Calculated properties

CaMg3Si3O10 (P-1) | r²SCAN shifted to the HSE06 gap | energy at which direct absorption first reaches 1 per micrometre: 5.78 eV | calculated absorption edge offset above E<sub>g</sub>: 0.40 eV | energy at which direct absorption first reaches 10 per micrometre: 7.91 eV | direct contribution to the absorption coefficient at 589 nm: 0.00 per μm | limiting efficiency of a 0.5-micrometre-thick solar cell based on the direct absorption spectrum: 0.0 %
Hf<sub>3</sub>Cu<sub>4</sub>Ge<sub>2</sub> (P-62m) | r²SCAN | lightness (L*): 76 | CIELAB red-green coordinate a*: 0.00 | color parameter b*: -1 | chroma (C*<sub>ab</sub>): 1
SnGeBi<sub>2</sub>Te<sub>5</sub> (R3m) | optB86b-vdW | volume per atom: 33.0 Å^3/atom
Si<sub>2</sub>(CN<sub>2</sub>)N<sub>2</sub> (Aea2), interstitial W atom (W<sub>i</sub>) | DD-RSH-CAM | (0/+1) level relative to the valence band maximum: 3.08 eV | (0/+1) level's depth below the conduction band minimum: 4.38 eV | (-1/0) level relative to the valence band maximum: 4.90 eV | (-1/0) level's depth below the conduction band minimum: 2.57 eV | (-3/-1) level relative to the valence band maximum: 6.22 eV | (-3/-1) level's depth below the conduction band minimum: 1.25 eV
Cs2Pb2SeS2 (C2/m) | r²SCAN+rVV10 shifted to the HSE06 gap | long-wavelength refractive index: 2.60 | ion-clamped dielectric constant: 6.75 | refractive index at 589 nm: 3.05 | double refraction at long wavelengths: 0.301 | birefringence Δn at 589 nm: 0.801 | energy at which direct absorption first reaches 1 per micrometre: 1.59 eV
C<sub>4</sub>H<sub>9</sub>Li<sub>2</sub>MoNO<sub>9</sub> (C2/m) | r²SCAN+U+rVV10 | formation energy relative to the convex hull: 104 meV per atom | calculated density: 2.34 g/cm³
AgHg<sub>2</sub>AlSe<sub>4</sub> (I-42m) | r²SCAN + SOC (remark: The undoped crystal's own electrons and holes change the coefficient by 10 μV/K or more up to 10¹⁹ per cm³ at 600 K and up to 10²⁰ at 900 K, and the second set's often at heavier doping and lower temperature too. Those values, of which some even have their sign reversed, hang on the gap, and on giving electrons and holes the same relaxation time. r2SCAN usually makes a gap too narrow. HSE06 gives these bands a gap of 0.93 eV) | thermopower S (undoped, T = 300 K): -556 uV/K | thermopower S (undoped, T = 600 K): -262 uV/K | thermopower S (undoped, T = 900 K): -174 uV/K
LaMn2Si2B (P4/mmm) | r²SCAN | EFG tensor eigenvalue V<sub>zz</sub> for La: -8.83 ×10²¹ V/m² | asymmetry parameter of the electric field gradient at La: 0.00 | La quadrupolar coupling magnitude: 44.0 MHz | maximum lanthanum nuclear quadrupole resonance (NQR) frequency: 9.43 MHz | EFG tensor eigenvalue V<sub>zz</sub> for Mn: -7.36 ×10²¹ V/m² | asymmetry parameter of the electric field gradient at Mn: 0.21
Zr6IrAs2 (P-62m) | r²SCAN | calculated energy gap: 0.00 eV
Sc<sub>39</sub>N<sub>34</sub> (P-3m1) | r²SCAN | calculated density: 4.12 g/cm³
YAuAgIn (F-43m) | HSE | calculated energy gap: 0.00 eV
alpha-gallium germanium telluride, at a temperature of 600 K | r²SCAN+rVV10 | median velocity of phonons carrying heat along the best-conducting direction: 1.5 km/s | median relaxation time of heat-carrying phonons along the highest-κ direction: 24 ps
keatite (SiO2) (P43212), (101) surface, ending in SiO over O, from the bulk band edges | HSE | surface electron affinity χ: 2.07 eV; vs experiment: SiO2 (phase not stated): surface electron affinity 0.9 eV
YFeB<sub>4</sub> (Pbam) | r²SCAN | partial DOS of Y 4d states at E<sub>F</sub> per eV and Y atom: 0.15 | partial DOS of Fe 3d states at E<sub>F</sub> per eV and Fe atom: 0.60 | partial DOS of B 2p states at E<sub>F</sub> per eV and B atom: 0.098
SrCuCr2O8 (P-1) | r²SCAN + SOC | spin-only magnetisation: 0.08 T
strontium dialuminate (C2/c), P-for-Al substitution (P<sub>Al</sub>) (site 2 of 2), substitution level 1/16 | DD-RSH-CAM | calculated largest energy gap near the Fermi level: 6.035 eV | calculated electronic gap between occupied and empty levels: 6.035 eV; vs experiment: SrAl4O7 (C2/c): optical gap 5.11 eV (powder, doped with 15% Dy3+, combustion synthesis, UV absorption)